Calculated properties

r²SCAN run on tetragonal MnNiAl2 (P4/mmm) finished: computed band gap = 0.00 eV